Task: estimate the PBE0 result for Sr3YMg8(PO4)8 in P3.
Answer: cell volume (52 atoms) 709.3 Å³

Q: What does r²SCAN+rVV10 give for the Fe-Rh-In compound FeRh₂In in R3̄m (remark: not the ground state)?
A: The cell volume (hexagonal axes, 12 atoms) is 177.3 Å³.

Task: estimate the r²SCAN result for the cerium niobium oxide CeNbO₄ in C2/c.
Answer: cell volume 326.9 Å³ and number of formula units Z 4

Q: What does rVV10 give for Heusler SnAg₂Li in Fm3̄m?
A: The cell volume (16 atoms) is 301.1 Å³.

Q: What does r²SCAN+rVV10 give for Al₃Ga₃Te₂SeS₃ in P31m?
A: The cell volume is 303.3 Å³ and the number of formula units Z is 1.

Q: What does r²SCAN give for HoPt2 in Fd-3m?
A: The cell volume (Z = 8) is 441.6 Å³ and the volume per atom is 18.40 Å³.

Task: estimate the r²SCAN result for rosiaite (PbSb₂O₆).
Answer: cell volume 132.4 Å³ and number of formula units Z 1

Task: estimate the HSE06 result for AlYCO in P6₃mc.
Answer: cell volume 106.3 Å³, number of formula units Z 2 and volume per atom 13.29 Å³